DFT results

Compound	Symmetry	Case	Theory	Remark	Result
Al2TeS2	I41md	-	a model fitted to full electron-phonon transport (PBEsol, on bands fitted to HSE06's, with spin-orbit coupling)	-	peak power factor with holes 5 μW/(cm K²)
tin zinc oxide glass (Zn/(Sn+Zn) = 0.47)	-	-	r²SCAN+rVV10	a learned potential made the glass; this method failed its lab check; its conductivities tend to be low	Allen-Feldman thermal conductivity (600 K) 0.904 W/(m K)
ordered BaIn0.5Ga3.5	P-4m2	-	DFT-r2SCAN	-	permittivity at 633 nm (ε1) 0.29; permittivity at 633 nm (ε2) 26
silicon calcium oxynitride glass (Si0.81Ca0.19O0.943N0.578)	-	-	r²SCAN+rVV10	a learned potential made the glass; the cells have voids	density 2.71 g/cm³
MnSbS2Cl	Pnma	(010) surface, 3.8 Å film	DFT-r2SCAN	not the ground state	largest spin moment on one atom 4.389 μB
Sr9H14O2	P-3	-	DFT-r2SCAN	-	energy above hull 45 meV/atom; cohesive energy 3.17 eV/atom; density 3.01 g/cm³
Zn7Zr	Fm-3m	-	PET-MAD-S 1.6 (machine-learned potential)	-	bulk modulus 79 GPa
VPaTlO5	C2/c	-	DFT-r2SCAN	-	net moment 0.12 μB per atom
ordered Sr0.25Ca0.75Te	Cmmm	Te vacancy, site multiplicity 4, Wyckoff letter i, coordinates 0, 0.25, 0	r²SCAN+rVV10 with HSE06 band edges	further charges may be stable	unpaired electrons (charge +2) 0.00; unpaired electrons (charge +1) 1; unpaired electrons (charge 0) 0.00
GaFeGe	Fddd	-	DFT (LDA)	-	density of states within about 0.4 eV of the Fermi level 0.515 states/eV per atom; spin polarisation near the Fermi level -21.33 %; largest spin moment on one atom 1.403 μB
PtIrFe6	P4/mmm	-	DFT-r2SCAN	-	permittivity at 633 nm (ε1) -4.4; permittivity at 633 nm (ε2) 21
ytterbium nickel borocarbide	I4/mmm	-	MACE-MPA-0 (machine-learned potential)	-	energy of formation -0.47 eV per atom
C9H19O5P	P-1	-	r²SCAN+rVV10	-	hole mass (at 6° from a) 1.4 m_e; hole mass (at 13° from [01−1]) 7.9 m_e; hole mass (at 14° from [1−1−1]) 21 m_e
RhAsSe	P213	at 5 GPa	r²SCAN+D3(BJ)	-	volume 16.9 Å³ per atom
LiYH4	I41/a	-	DFT-r2SCAN	-	energy of formation -0.56 eV per atom
aluminum niobate	Pnc2	uniaxial strain ε = +2.4% along [100]	HSE06+BSE	-	binding energy of the lowest direct exciton 0.841 eV; energy of the lowest bright exciton 4.108 eV; refractive index at 589 nm with excitons 2.288
Mn2Fe	I4/mmm	-	PBEsol+DMFT at 600 K with a fixed double counting	-	magnetic ions' share of the states at the poorer edge of the gap by DMFT, taken as 0 if there is no gap or a wide band sets it 0.00 %; mean lasting moment of the Mn atoms by DMFT 2.99 μB
Zn2SeS	P3m1	-	DFT-r2SCAN	-	field gradient Vzz (Se) 3.38 ×10²¹ V/m²; field gradient's asymmetry (Se) 0.00; field gradient Vzz (S) -0.78 ×10²¹ V/m²; field gradient's asymmetry (S) 0.00; quadrupole coupling size (S) 1.30 MHz; highest NQR line (S) 0.651 MHz
SnAcCsS4	P21/m	-	r²SCAN+rVV10	-	electron density of states mass 1.1 m_e; effective density of conduction states at 300 K 2.7e+19 per cm³; distance to the next conduction band 0.09 eV; hole mass 0.79 m_e; hole density of states mass 2.1 m_e; effective density of valence states at 300 K 7.8e+19 per cm³
hexagonal MoS2(0001) deposited on tetragonal Si3Ge(112) [diamond structure (110)]	-	-	r²SCAN+rVV10 with HSE06 band edges	-	valence offset (film less substrate) -0.266 eV; conduction offset (film less substrate) 0.355 eV
Ga2CuPt4Mg	R-3m	-	DFT-r2SCAN	-	states at the Fermi level 0.42 per eV per atom
Zn4Pd5Mn	P4/mmm	-	DFT-r2SCAN	-	states at the Fermi level per eV per atom of its element (Mn 3d) 0.23; states at the Fermi level per eV per atom of its element (Pd 4d) 0.10; states at the Fermi level per eV per atom of its element (Zn 3d) 0.007
Sn2Rh5La	Immm	-	DFT-r2SCAN	-	states at the Fermi level per eV per atom of its element (La 5d) 0.31; states at the Fermi level per eV per atom of its element (La 4f) 0.074; states at the Fermi level per eV per atom of its element (Rh 4d) 0.80; states at the Fermi level per eV per atom of its element (Sn 5s) 0.057; states at the Fermi level per eV per atom of its element (Sn 5p) 0.25
AlZnAsTe	R3m	-	HSE06+D3	-	volume 24.6 Å³ per atom
NpCeSr2N4	P2/m	-	DFT-r2SCAN	-	hole mass (along b) 0.66 m_e; hole mass (at 9° from the normal to the ab plane) 2.0 m_e; hole mass (at 9° from a) 4.9 m_e
cubic Mo3Si(100) with a tetragonal Ti5Si4(001) overlayer	-	-	r²SCAN+rVV10	-	work of separation 5.09 J/m²; shortest distance across 2.42 Å; contact potential 0.349 eV
Li9Ge4	Cmcm	-	DFT-r2SCAN	-	electrons per atom (filled shells, Ge 4s) 1.5; band centre from the Fermi level (filled shells, Ge 4s) -8.34 eV; electrons per atom (filled shells, Ge 4p) 3.7; band centre from the Fermi level (filled shells, Ge 4p) -2.21 eV
V3LiNa4O8	C2/m	-	r²SCAN+U	-	mean electron mass 23.00 electron masses
Pd2IrY5	Pbam	-	DFT-r2SCAN	-	width of hyperbolic range 0.00 eV; mean interband ε2 from 800 to 2500 nm 37
MgBa2AsP	Cmc21	-	r²SCAN + SOC	-	undoped Seebeck coefficient with scattering by density of states (600 K) -780 μV/K; undoped Seebeck coefficient with scattering by density of states (900 K) -613 μV/K
monoclinic Hf2Te(001) with a hexagonal ZrB2(10-11) overlayer	-	-	r²SCAN+rVV10	-	work of separation 1.83 J/m²; shortest distance across 2.29 Å; contact potential 0.73 eV
In3AlSb3As	Cm	-1% uniaxial strain along [100]	DFT-r2SCAN	-	energy relative to the unstrained cell 0.700 meV/atom; uniaxial stress, positive in tension -0.711 GPa